DFT results

Formula; Space group; System; Functional; Thermoelectric power (TEP) at 900 K with doping of 1e+18 per cubic centimetre [μV/K]; Thermoelectric power (TEP) at 900 K with doping of 1e+19 per cubic centimetre [μV/K]; Thermoelectric power (TEP) at 900 K with doping of 1e+20 per cubic centimetre [μV/K]; Thermoelectric power (TEP) at 900 K with doping of 1e+21 per cubic centimetre [μV/K]
Y3BiO6; Cmc21; electrons; HSE06 + SOC; -648; -450; -257; -93